Calculated properties

[r2SCAN+rVV10] C10H10O4 (space group P21/c): electron mass parallel to the b-axis = 1.9 mₑ, m_e* at 4° from c = 2.4 mₑ, electron effective mass at 4° from the normal to the bc plane = 16 mₑ